First-principles data

- NaFePt2O6 (space group P2_1/m, #11): r²SCAN+U total magnetic moment 0.00 μB/formula unit
- Ba3Sc2O6 (space group R-3c, #167): DFT-r2SCAN net magnetisation 0.00 μB per formula unit
- PrLuO3 perovskite: r²SCAN+rVV10 (remark: 4f moments left out) magnetic moment per formula unit 0.00 μB
- MnZnTe3O8 (space group C2): DFT-r2SCAN net moment per formula unit 0.00 μB
- FePS (space group P21/c): DFT-r2SCAN magnetic moment 0.00 μB/formula unit
- Ni2MnSb (space group Pm-3m, #221): DFT-PBEsol (remark: another spin order may be lower) net magnetic moment 4.2 μB per formula unit
- NpPS (space group Cm, #8): DFT-r2SCAN total magnetic moment 0.01 μB/formula unit
- CdNiF4 (space group P4/mmm, #123): DFT (LDA) (remark: not the ground state) magnetic moment 0.00 μB/formula unit
- LaCu3Al2 (space group Cmmm, #65): DFT-r2SCAN net magnetisation 0.00 μB per formula unit
- U2Os2Ir (space group Cmcm, #63): DFT-r2SCAN net magnetic moment 0.1 μB per formula unit
- Bi3ReO8 (space group I2_13, #199): DFT-r2SCAN magnetic moment per formula unit 0.00 μB
- Na9Cu7O8 (space group Amm2, #38): r²SCAN+U total spin moment per formula unit 0.00 μB
- Ni3PtAu2Cu9 (space group Cm, #8): DFT-HSE06 (remark: another spin order may be lower) total spin moment per formula unit 2.80 μB
- CuGaO2 (copper gallium oxide) (space group P3m1, #156): WC total magnetic moment per formula unit 0.14 μB
- WMn2Ga (space group P4/mmm, #123): DFT-HSE06 (remark: another spin order may be lower) total magnetic moment 5.44 μB per formula unit
- Ag8Hg8MnSb7Se16 (space group P1): r²SCAN+rVV10 net magnetic moment 0.00 μB/formula unit
- HgGaF4 (space group P-1, #2): DFT-HSE06 total spin moment 0.00 μB per formula unit
- Be3CoO4 (space group Amm2, #38): DFT-PBE (remark: not the ground state) magnetic moment 3.00 μB/formula unit
- skutterudite LaOs4As12: DFT-r2SCAN total magnetic moment 0.00 μB/formula unit
- LiFeAs (lithium iron arsenide) (space group P4/nmm, #129): DFT-PBEsol magnetic moment 0.00 μB/formula unit
- NiPd4In (space group Cmmm, #65): r²SCAN+rVV10 (remark: another spin order may be lower) magnetic moment 1.12 μB/formula unit
- RhAsSe (space group P213): r²SCAN+rVV10 total magnetic moment per formula unit 0.00 Bohr magnetons
- CeNp2Zr3N6 (space group C2/m, #12): DFT-r2SCAN total magnetic moment per formula unit 0.00 μB
- WMoO6 (space group Pnma, #62): DFT-r2SCAN total magnetic moment per formula unit 0.00 Bohr magnetons
- Zn(OH)F (zinc hydroxyfluoride) (space group Pnma, #62): r²SCAN+rVV10 net magnetisation 0.00 μB per formula unit
- NaBrF4 (sodium tetrafluorobromate) (space group I4/mcm, #140): r²SCAN+rVV10 magnetic moment 0.00 μB per formula unit
- K2TiCl5 (space group P4/mmm, #123): DFT-r2SCAN (remark: another spin order may be lower) net moment per formula unit 1.00 μB
- Co3Ni (space group I4/mmm, #139): MS-B86bl net magnetic moment 6.01 μB per formula unit
- rock-salt chromium nitride: DFT-PBEsol (remark: not the ground state) net magnetic moment 1.94 μB per formula unit
- MgTa11Si24 (space group C2): DFT-r2SCAN net magnetic moment 0.00 μB/formula unit
- YNiBe2 (space group R-3m, #166): DFT-r2SCAN net moment per formula unit 0.00 μB
- Ni2As2O7 (nickel pyroarsenate) (space group P1, #1): r²SCAN+U net magnetic moment 0.00 μB per formula unit